At the r²SCAN0 level, CaWO4 in I41/a shows a conventional cell volume of 307.9 Å³ and a number of formula units Z of 4.

At the r2SCAN meta-GGA level, BaOsB in P4/nmm, #129 shows a volume of the conventional unit cell (6 atoms) of 161.6 Å³.